DFT results

We ran r2SCAN on Hg4B6O13 [I-43m, no. 217] and found that its magnetic moment is 0.00 μB/formula unit.

When niobium molybdenum manganese phosphide (NbMoMn3P5) [Pmn21, no. 31] is calculated with r2SCAN+rVV10 (remark: the magnetic order is undecided), the magnetic moment is 2.63 μB per formula unit.

When PCl4 [P1, no. 1] is calculated with r2SCAN+D4, the total magnetic moment per formula unit is 0.00 μB.

We ran HSE06 on BiFeO3 [R3m] (remark: other calculations of this phase find no net moment) and found that its magnetic moment is 5.0 μB per formula unit.

When Zn4OSe3 [P-43m] is calculated with r2SCAN, the net magnetic moment is 0.00 μB/formula unit.

We ran PBEsol on Heusler TiCo2Al and found that its magnetic moment per formula unit is 0.96 μB.

We ran PBEsol on intermetallic Fe2Co4AlZn [P4/nmm, no. 129] (remark: another spin order may be lower) and found that its magnetic moment per formula unit is 9.35 μB.

When K2Mg5B4N8 [C2/c] is calculated with r2SCAN, the magnetic moment per formula unit is 0.00 μB.

We ran r2SCAN on PbBiCu4FeS6 [Pmc21] and found that its magnetic moment is 0.00 μB/formula unit.

We ran PBE on intermetallic MnZn3 [Cmmm, no. 65] (remark: not the ground state) and found that its magnetic moment is 2.6 μB/formula unit.

When KNaWMo2O10 [P212121] is calculated with r2SCAN+U+rVV10, the net magnetisation per formula unit is 0.00 μB.

We ran r2SCAN+rVV10 on CaSiO2(OH)2 [I4cm] and found that its magnetic moment is 0.00 μB/formula unit.